crystal  symmetry  theory  result
CuPt-ordered Al0.5Ga0.5As  -  GGA-PBE  unit cell volume (hexagonal axes, 12 atoms) 283.8 Å³
ordered HgS0.5Se0.5  P-4m2, No. 115  GGA-PBEsol  unit cell volume (4 atoms) 108.9 Å³
ordered Sn0.5Ge0.5F4  C2/m, No. 12  r²SCAN+rVV10  unit cell volume 237.3 Å³; number of atoms in the cell 20
Al2B4NAs5  Cm  GGA-PBEsol  unit cell volume 353.6 Å³; number of atoms in the cell 24
TaWC  C2/m, No. 12  MACE-MPA-0 (machine-learned potential)  unit cell volume 157.6 Å³; number of atoms in the cell 12
Mg3PbSe4  Pmmm, No. 47  HSE  unit cell volume 183.8 Å³; number of atoms in the cell 8
CuF3  C2/m, No. 12  r²SCAN+D3(BJ)  unit cell volume 190.5 Å³; number of atoms in the cell 16
DyBr2Cl  C2/m  optB86b-vdW  unit cell volume 528.3 Å³; number of atoms in the cell 16
Rh5Cu  P4/mmm  vdW-DF-cx  unit cell volume (6 atoms) 79.74 Å³; volume per atom 13.29 Å³
ordered Cd0.75Zn0.25S0.5Te0.5  Pm, No. 6  GGA-PBEsol  unit cell volume (8 atoms) 222.2 Å³
LiGaH4  I-4, No. 82  r²SCAN+rVV10  unit cell volume 159.7 Å³; number of atoms in the cell 12; volume per atom 13.31 Å³
Sn2ZrS6  P-3m1, No. 164  PET-OMat-S+D3(BJ) (machine-learned potential)  unit cell volume 201.0 Å³; number of atoms in the cell 9
La2PbSnO6  R-3, No. 148  GGA-PBEsol  unit cell volume (hexagonal axes, 30 atoms) 476.5 Å³; volume per atom 15.88 Å³
As2TeO6  Cmce  MACE-MPA-0+D3(BJ) (machine-learned potential)  unit cell volume (36 atoms) 510.5 Å³; volume per atom 14.18 Å³
ScPd2Ga  P63/mmc  HSE  unit cell volume (8 atoms) 136.6 Å³
Ti2NbAl5  Pmmm, No. 47  MACE-MPA-0 (machine-learned potential)  unit cell volume (8 atoms) 128.7 Å³; volume per atom 16.09 Å³
CaPdAl6  P4/mmm, No. 123  r²SCAN+rVV10+SOC  unit cell volume 153.4 Å³; number of formula units Z 1
TiV3C2As2  P3m1, No. 156  GGA-PBEsol  unit cell volume (Z = 1) 94.72 Å³
rock-salt VN  Fm-3m  MS2  unit cell volume 71.52 Å³; number of formula units Z 4; volume per atom 8.940 Å³
Ca3MgC  Pm-3m  HSE  unit cell volume (Z = 1) 138.6 Å³
YInS2  C2, No. 5  r²SCAN+rVV10  unit cell volume (Z = 12) 1245 Å³; volume per atom 25.93 Å³
TlNiS  P4/nmm, No. 129  r²SCAN  unit cell volume 122.6 Å³; number of formula units Z 2; volume per atom 20.44 Å³
HfZrTiS6  Cm, No. 8  r²SCAN+D3(BJ)  unit cell volume (18 atoms) 386.1 Å³
CsCl-type MnNi  -  r²SCAN  unit cell volume (2 atoms) 24.92 Å³